PBEsol+DMFT run on Co6PtNi (C2/m), -1.2% uniaxial strain along [100] finished: electronic specific heat coefficient = 122.16 mJ/(mol K²)
PBEsol+DMFT run on Mg3RhAg2 (P4/mmm) finished: electronic specific heat coefficient = 4.176 mJ/(mol K²)
PBEsol+DMFT run on TiPt2Al5 intermetallic (I4/mmm) finished: electronic specific heat coefficient = 7.096 mJ/(mol K²)
PBEsol+DMFT run on Y2Co2Ga intermetallic (P4/mbm) finished: electronic specific heat coefficient = 18.330 mJ/(mol K²)